Calculated properties

Formula  Space group  System  Functional  Atomic volume [Å3/atom]
Zn3CdSe3Te  Cm, No. 8  +3% uniaxial strain along [001]  MACE-MPA-0 (machine-learned potential)  27